{"formula": "YSnF7", "sg": "P21/c, No. 14", "xc": "r2SCAN with HSE06 band edges", "remark": "only lower bounds", "p-type pinning energy E_pin(p) − E_VBM [eV]": 0.47, "EC − EF at the n-type dopability limit [eV]": 1.30}